[r2SCAN meta-GGA] hexagonal CaGaSn in P63/mmc: electric field gradient V_zz at Ga = 4.16 ×10²¹ V/m², η_Q(Ga) = 0.00, Ga quadrupolar coupling magnitude = 17.2 MHz, highest Ga NQR frequency = 8.61 MHz, electric field gradient V_zz at Sn = -8.13 ×10²¹ V/m², η_Q(Sn) = 0.00